First-principles data

DFT-r2SCAN gives a ZrIr$_{3}$/SiGe (001) stack an interface energy per unit area of 0.25 J m⁻².

DFT-r2SCAN predicts that MnTi3Te6 in R-3 has an electron occupation of the 3d subshell per manganese atom of 5.5, a mean energy of the filled manganese 3d states measured from the Fermi level of -3.60 eV, an electron occupation of the 3d subshell per titanium atom of 2.8, a mean energy of the filled titanium 3d states measured from the Fermi level of -2.19 eV, an electron occupation of the 5s subshell per tellurium atom of 1.8 and a mean energy of the filled tellurium 5s states measured from the Fermi level of -11.49 eV.

HISS gives the tetragonal Hf$_{2}$MoPd (110) surface in P4/mmm, No. 123 (4.7 Å thick layer) (remark: doubtful: it includes the strain energy of another functional's geometry) a surface energy of 2.23 J m⁻².

DFT-r2SCAN predicts that tetragonal CaMg$_{6}$Zn$_{2}$ in P4/mmm, No. 123 has a volume per atom of 22.5 Å³/atom.

r2SCAN+rVV10 predicts that monoclinic Tl$_{3}$La$_{2}$NdSe$_{6}$ in C2/m, No. 12 has an electric field gradient V$_{zz}$ at La of 3.30 ×10²¹ V/m², a La quadrupolar asymmetry parameter η$_{Q}$ of 0.06, a La quadrupolar coupling constant C$_{Q}$ (absolute value) of 16.5 MHz and a highest ν$_{NQR}$(La) of 3.53 MHz.

DFT-r2SCAN gives cubic Tb$_{3}$Ni$_{6}$Ge$_{2}$ in Im$\bar{3}$m, No. 229 a shear modulus G of 68 GPa and a Young's modulus of elasticity of 173 GPa.

r2SCAN + SOC gives holes in RbScO2 in R-3m a peak τ-scaled power factor σS²/τ at 300 K of 43 ×10¹⁰ W/(m K² s), a peak τ-scaled power factor σS²/τ at 600 K of 64 ×10¹⁰ W/(m K² s) and a peak τ-scaled power factor σS²/τ at 900 K of 73 ×10¹⁰ W/(m K² s).

GLLB-SC gives a two-dimensional crystal of Sn$_{3}$S$_{4}$Se$_{2}$ (biaxially strained in plane by +3%) a calculated band gap of 2.08 eV.

r2SCAN+D4 gives NbSe2 in P-6m2 a compression modulus of 41 GPa. When NbSe2 (P63/mmc) is measured, the bulk modulus is 41 GPa.

DFT-r2SCAN gives orthorhombic Mg$_{2}$ZnO$_{3}$ in Cmc2$_{1}$, No. 36 (temp. 600 K) a lattice thermal conductivity along the a axis of 12 W m⁻¹ K⁻¹, a κ$_{L}$ along b of 12 W m⁻¹ K⁻¹ and a κ$_{L}$ along c of 16 W m⁻¹ K⁻¹.

HSE06 + SOC predicts that the Al$_{x}$Ga$_{1-x}$Sb (x = 0.125)/GaSb heterojunction, (001) orientation, at the in-plane lattice constant of Al$_{0.125}$Ga$_{0.875}$Sb has an E$_{c}$(GaSb) - E$_{c}$(Al$_{0.125}$Ga$_{0.875}$Sb) of -0.070 eV, an E$_{v}$(Al$_{0.125}$Ga$_{0.875}$Sb) - E$_{v}$(GaSb) of -0.063 eV, a calculated bandgap of Al$_{0.125}$Ga$_{0.875}$Sb of 0.711 eV and a calculated bandgap of GaSb of 0.579 eV.

r2SCAN+rVV10 gives tetragonal LaSn$_{2}$Sb in P4/mmm, No. 123 a C$_{abs}$/V of a small sphere in water (400–700 nm) of 14 μm²/μm³ and a C$_{abs}$/V of a small sphere in water (700–1350 nm) of 3.0 μm²/μm³.

r2SCAN+U+rVV10 gives triclinic V$_{6}$O$_{5}$F$_{19}$ in P1, No. 1 an elastic stiffness constant C$_{11}$ of 91.0 GPa, an elastic stiffness constant C$_{12}$ of 29.5 GPa, an elastic stiffness constant C$_{13}$ of 15.2 GPa, an elastic stiffness constant C$_{22}$ of 80.3 GPa, an elastic stiffness constant C$_{23}$ of 14.0 GPa and an elastic stiffness constant C$_{33}$ of 30.5 GPa.

r2SCAN+rVV10 gives rhombohedral PdGeSb$_{2}$S$_{6}$ in R$\bar{3}$m, No. 166 a net spin moment of 0.00 μB per atom.

DFT-r2SCAN gives V3CoN in Cmcm an average QTAIM atomic volume of V of 10.1 Å3, an average QTAIM atomic volume of Co of 15.7 Å3 and an average QTAIM atomic volume of N of 9.5 Å3.

DFT-r2SCAN predicts that the 119Sn Mössbauer spectrum of monoclinic SrPtSn in C2/m, No. 12 has a Sn isomer shift relative to CaSnO$_{3}$ or SnO$_{2}$ of 1.93 mm/s, a ΔE$_{Q}$(Sn) of -1.49 mm/s, an electric field gradient V$_{zz}$ at Sn of 15.9 ×10²¹ V/m² and a Sn quadrupolar asymmetry parameter η$_{Q}$ of 0.91.

r2SCAN+U shifted to the HSE06 gap gives monoclinic Ac$_{2}$MgCrO$_{6}$ in P2$_{1}$/c, No. 14 a refractive index extrapolated to infinite wavelength of 2.16, a high-frequency dielectric constant of 4.67, an index of refraction at 589 nm of 2.27, an optical anisotropy Δn in the long-wavelength limit of 0.091, an optical birefringence at 589 nm of 0.139 and a direct absorption edge (α = 1 μm⁻¹) of 2.62 eV.

DFT-r2SCAN gives Zn2InGa4 in Immm a N(E$_{F}$) of 0.37 per eV per atom.

r2SCANh gives monoclinic Ti$_{15}$TeO$_{32}$ in Pm, No. 6 an E$_{form}$ of -3.19 eV per atom.

DFT-r2SCAN gives Ce4Si2O7Se3 in I41/amd an E$_{form}$ of -3.09 eV per atom.

HSE06 + SOC gives Al0.375Ga0.625As/Al0.75Ga0.25As0.9375Sb0.0625 on GaAs(110) an E$_{c}$(Al$_{0.75}$Ga$_{0.25}$As$_{0.9375}$Sb$_{0.0625}$) - E$_{c}$(Al$_{0.375}$Ga$_{0.625}$As) of -0.102 eV, an E$_{v}$(Al$_{0.375}$Ga$_{0.625}$As) - E$_{v}$(Al$_{0.75}$Ga$_{0.25}$As$_{0.9375}$Sb$_{0.0625}$) of 0.060 eV, a calculated bandgap of Al$_{0.375}$Ga$_{0.625}$As of 1.811 eV and a calculated bandgap of Al$_{0.75}$Ga$_{0.25}$As$_{0.9375}$Sb$_{0.0625}$ of 1.768 eV.

r2SCAN with HSE06 band edges gives a Cd vacancy (V$_\text{Cd}$) in tetragonal ordered Mg$_{0.5}$Cd$_{0.25}$Zn$_{0.25}$S in I$\bar{4}$2m, No. 121 a (-/2-) double acceptor level above the valence band of 1.91 eV and a (-/2-) double acceptor level below the conduction band of 1.55 eV.

HSE06 + SOC predicts that monoclinic ZnGeAsP in Cc, No. 9 has an undoped electrical conductivity over relaxation time at 900 K of 0.00051 ×10¹⁸ per Ω m s.

r2SCAN+rVV10 gives amorphous (B$_{2}$O$_{3}$)$_{0.328}$(SiO$_{2}$)$_{0.507}$(Na$_{2}$O)$_{0.164}$ (remark: a learned potential made the glass) an average bond distance of 1.774 Å and a ΔE$_{f}$ of -2.653 eV per atom.

DFT-r2SCAN predicts that a neutral O vacancy (V$_\text{O}$) in monoclinic Sr$_{2}$Ir$_{3}$O$_{8}$ in C2/m, No. 12 (under O-rich conditions, 4i site with fractional coordinates 0.4, 0, 0.54) has an unrelaxed E$_{form}$ of 3.55 eV and a Δμ$_{tot}$ of 0.0 μB.

DFT-r2SCAN predicts that monoclinic Y$_{4}$Bi$_{3}$O$_{6}$F$_{9}$ in Pc, No. 7 has a volume per atom of 13.9 Å³/atom.

DFT-r2SCAN gives monoclinic YBiO$_{2}$Se in P2$_{1}$/m, No. 11 an E$_{form}$ of -2.22 eV per atom.

DFT-PBEsol gives orthorhombic MoPd in Pmma, No. 51 a volume per atom of 14.7 Å³/atom.

DFT-r2SCAN predicts that rhombohedral Ti$_{2}$SnC in R$\bar{3}$m, No. 166 has a DOS at the Fermi level (SOC included) of 0.56 per eV per atom.

DFT-HSE06 gives the (11-20) surface of Co2AgCu in R-3m (3.9 Å film) (remark: doubtful: it includes the strain energy of another functional's geometry) a surface energy of 1.19 J m⁻².

HSE06+D3 predicts that a sheet of Zr2Se3Te in C2/m (2 layers) has a cleavage energy of 0.24 J m⁻².

r2SCAN+rVV10 gives monoclinic C$_{5}$H$_{11}$CuNO$_{7}$S in P2$_{1}$, No. 4 a Pugh ratio (K/G) of 3.04, a longitudinal speed of sound of 3.97 km/s, a transverse speed of sound of 1.90 km/s, an average acoustic velocity of 2.13 km/s, a T$_{D}$ of 306 K and a κ$_{ph}$,min of 1.0 W m⁻¹ K⁻¹.